Crystal	Symmetry	Case	Method	Remark	Result
La$_{3}$YAl$_{8}$	R3m	-	r2SCAN	-	DOS at the Fermi level 0.67 per eV per atom
CaLaNiGa	Amm2	-	r2SCAN	-	mean atomic volume 24.7 Å^3/atom
Sc$_{4}$GeSbSe$_{2}$	P2/m	-	r2SCAN	-	shear modulus of elasticity 50.3 GPa; Young's modulus E 124 GPa; lateral contraction ratio ν 0.24; density ρ 5.03 g/cm^3; bulk modulus B 78.1 GPa; universal anisotropy 0.39
Dy$_{6}$ZnTiO$_{12}$	Cm	gap: HSE06, wavelength: 589, thickness: 500	r2SCAN with independent particles and HSE06's gap, where absorption reaches 1 per μm	by direct transitions alone, 0.18 eV above the indirect gap	absorption onset (α = 1 μm⁻¹) 5.32 eV